| compound | space group | case | functional | result |
|---|---|---|---|---|
| Sc2Fe2O7 | Fd-3m, No. 227 | - | r2SCAN+U | isochoric heat capacity (50 K) 26 J/(mol K); isochoric heat capacity (100 K) 86 J/(mol K); isochoric heat capacity (200 K) 174 J/(mol K); isochoric heat capacity (298 K) 217 J/(mol K); isochoric heat capacity (600 K) 257 J/(mol K); isochoric heat capacity (1000 K) 268 J/(mol K) |
| 2H-silver aluminate (AgAlO2) | - | - | r2SCAN, harmonic | ratio of the lowest phonon gap's upper edge to its lower (1 if there is no gap) by r2SCAN 1; zero-point energy by r2SCAN 72.7 meV per atom; vibrational entropy at 298 K by r2SCAN 70.4 J/(mol K) |
| Ba6Fe8S15 | I4/m | - | r2SCAN meta-GGA | vibrational entropy (50 K) 128 J/(mol K); vibrational entropy (100 K) 357 J/(mol K); vibrational entropy (200 K) 725 J/(mol K); vibrational entropy (298 K) 983 J/(mol K); vibrational entropy (600 K) 1467 J/(mol K); vibrational entropy (1000 K) 1830 J/(mol K) |
| Fe4Mn4CaSr7O24 | R3m, No. 160 | - | r2SCAN+U | energy above hull 27 meV/atom; states at Fermi level 0.19 per eV per atom; unenhanced Sommerfeld coefficient 18.4 mJ/(mol K²); density 5.49 g/cm³ |
| Al3Ga2As5 | C2, No. 5 | - | r2SCAN meta-GGA | lowest optical phonon at the zone centre (negative if imaginary) 99.11 cm⁻¹; mean linear thermal expansion coefficient at 300 K 4.951 10⁻⁶/K; mean Grüneisen parameter at 300 K 0.685; heat capacity at constant pressure at 300 K 225.0 J/(mol K); entropy at 298.15 K 286.6 J/(mol K) |
| Sn3Au6Ba2 | P-62m, No. 189 | - | r2SCAN meta-GGA | energy above hull 55 meV/atom; cohesive energy 3.64 eV/atom; states at Fermi level 0.43 per eV per atom; unenhanced Sommerfeld coefficient 11.1 mJ/(mol K²); density 10.32 g/cm³; formation energy with spin-orbit coupling -0.509 eV/atom |
| MoNiP | Pnma | - | PBEsol+DMFT | electronic heat capacity coefficient γ 6.432 mJ/(mol K²) |
| (10-10)-oriented Al3In2RhY3 surface | P-62m, No. 189 | 6.2 Å film | PBEsol+DMFT | electronic heat capacity coefficient γ 20.655 mJ/(mol K²) |
| BiPd2Ba | Pmmn, No. 59 | - | r2SCAN+rVV10 | energy above hull 19 meV/atom; cohesive energy 4.08 eV/atom; states at Fermi level 0.45 per eV per atom; unenhanced Sommerfeld coefficient 4.28 mJ/(mol K²); density 8.84 g/cm³; formation energy with spin-orbit coupling -0.637 eV/atom |
| LiSi2B | P4_2/nmc, No. 137 | - | r2SCAN meta-GGA | vibrational entropy (50 K) 0.8 J/(mol K); vibrational entropy (100 K) 8.4 J/(mol K); vibrational entropy (200 K) 34.4 J/(mol K); vibrational entropy (298 K) 60.4 J/(mol K); vibrational entropy (600 K) 119.2 J/(mol K); vibrational entropy (1000 K) 167.2 J/(mol K) |
| LaPb2Bi2 | Cmcm | - | r2SCAN+rVV10, harmonic | ratio of the lowest phonon gap's upper edge to its lower (1 if there is no gap) by r2SCAN 1; zero-point energy by r2SCAN 11.9 meV per atom; vibrational entropy at 298 K by r2SCAN 282.5 J/(mol K) |
| MnTa4Si | P4/mcc, No. 124 | - | PBEsol+DMFT | electronic heat capacity coefficient γ 19.326 mJ/(mol K²) |
| MgZn3Se4 | I-42m | - | r2SCAN meta-GGA | volume at 300 K 23.79 Å³/atom; density at 300 K 4.68 g/cm³; static bulk modulus 61 GPa; bulk modulus at 0 K 60 GPa; bulk modulus at 300 K 59 GPa; heat capacity at constant pressure at 300 K 188.8 J/(mol K) |
| Y4HfN5 | C2/m | - | r2SCAN, harmonic, at constant volume | harmonic heat capacity at 298 K by r2SCAN 203 J/(mol K) |
| MoW2Nb3 | P4/mmm, No. 123 | - | PBEsol+DMFT | electronic heat capacity coefficient γ 8.766 mJ/(mol K²) |
| Y8Si3Te4S | R-3m, No. 166 | - | r2SCAN+rVV10 | energy above hull 5 meV/atom; cohesive energy 5.40 eV/atom; states at Fermi level 0.28 per eV per atom; unenhanced Sommerfeld coefficient 10.4 mJ/(mol K²); density 5.22 g/cm³; formation energy with spin-orbit coupling -1.502 eV/atom |
| AlGaCa3Si2 | Imm2, No. 44 | - | r2SCAN meta-GGA | energy above hull 0.0 meV/atom; cohesive energy 3.70 eV/atom; states at Fermi level 0.24 per eV per atom; unenhanced Sommerfeld coefficient 3.99 mJ/(mol K²); density 2.70 g/cm³ |
| OsTc | P-6m2, No. 187 | - | r2SCAN meta-GGA | energy above hull 9 meV/atom; cohesive energy 7.28 eV/atom; states at Fermi level 0.70 per eV per atom; unenhanced Sommerfeld coefficient 3.28 mJ/(mol K²); density 16.99 g/cm³; formation energy with spin-orbit coupling -0.090 eV/atom |
| Co4CaSrC4 | I422, No. 97 | - | PBEsol+DMFT | electronic heat capacity coefficient γ 20.97 mJ/(mol K²) |
| AgCo4Ta3 | P3m1, No. 156 | - | PBEsol+DMFT | electronic heat capacity coefficient γ 72.440 mJ/(mol K²) |
| Ag6Mg2Sc | C2/c, No. 15 | - | r2SCAN meta-GGA | energy above hull 59 meV/atom; cohesive energy 2.88 eV/atom; states at Fermi level 0.40 per eV per atom; unenhanced Sommerfeld coefficient 8.46 mJ/(mol K²); density 7.55 g/cm³ |
| Ti2Pt3Cu3 | R32 | - | r2SCAN meta-GGA | energy above hull 67 meV/atom; cohesive energy 5.36 eV/atom; states at Fermi level 0.37 per eV per atom; unenhanced Sommerfeld coefficient 7.04 mJ/(mol K²); density 12.66 g/cm³; formation energy with spin-orbit coupling -0.588 eV/atom |
| InPtRh2Sc4 | R-3m, No. 166 | - | r2SCAN meta-GGA | energy above hull 93 meV/atom; cohesive energy 5.32 eV/atom; states at Fermi level 0.55 per eV per atom; unenhanced Sommerfeld coefficient 10.40 mJ/(mol K²); density 7.91 g/cm³; formation energy with spin-orbit coupling -0.929 eV/atom |
| CuIrLa2 | P4/mmm, No. 123 | - | r2SCAN meta-GGA | energy above hull 133 meV/atom; cohesive energy 5.13 eV/atom; states at Fermi level 0.70 per eV per atom; unenhanced Sommerfeld coefficient 6.60 mJ/(mol K²); density 9.30 g/cm³; formation energy with spin-orbit coupling -0.392 eV/atom |
| Ga8CoSm2 | P4/mmm, No. 123 | - | r2SCAN meta-GGA | energy above hull 42 meV/atom; states at Fermi level 0.35 per eV per atom; unenhanced Sommerfeld coefficient 9.1 mJ/(mol K²); density 7.58 g/cm³ |
| Al3Ru4Cr | I4/mmm, No. 139 | - | r2SCAN meta-GGA | energy above hull 9 meV/atom; cohesive energy 5.47 eV/atom; states at Fermi level 0.45 per eV per atom; unenhanced Sommerfeld coefficient 8.56 mJ/(mol K²); density 8.52 g/cm³ |
| InSrN | P4/nmm, No. 129 | - | r2SCAN meta-GGA | energy above hull 32 meV/atom; cohesive energy 3.60 eV/atom; states at Fermi level 0.16 per eV per atom; unenhanced Sommerfeld coefficient 1.11 mJ/(mol K²); density 5.75 g/cm³ |
| ZnMn3CN | P-3m1, No. 164 | - | r2SCAN meta-GGA | energy above hull 70 meV/atom; cohesive energy 4.16 eV/atom; states at Fermi level 0.32 per eV per atom; unenhanced Sommerfeld coefficient 4.50 mJ/(mol K²); density 6.61 g/cm³ |
| AuCoSr4 | P4/mmm, No. 123 | - | PBEsol+DMFT | electronic heat capacity coefficient γ 4.608 mJ/(mol K²) |
| Os2SrRbO8 | C2/m, No. 12 | - | r2SCAN meta-GGA | energy above hull 97 meV/atom; cohesive energy 5.01 eV/atom; states at Fermi level 0.32 per eV per atom; unenhanced Sommerfeld coefficient 8.9 mJ/(mol K²); density 5.05 g/cm³; formation energy with spin-orbit coupling -1.556 eV/atom |
| Ti3Na2Cl8 | C2/m, No. 12 | - | r2SCAN+U | vibrational entropy (50 K) 44 J/(mol K); vibrational entropy (100 K) 146 J/(mol K); vibrational entropy (200 K) 317 J/(mol K); vibrational entropy (298 K) 434 J/(mol K); vibrational entropy (600 K) 654 J/(mol K); vibrational entropy (1000 K) 818 J/(mol K) |
| MnCoNiTe3 | P2_1/m, No. 11 | - | r2SCAN+rVV10 | energy above hull 78 meV/atom; cohesive energy 3.72 eV/atom; states at Fermi level 0.38 per eV per atom; unenhanced Sommerfeld coefficient 5.40 mJ/(mol K²); density 6.84 g/cm³; formation energy with spin-orbit coupling -0.235 eV/atom |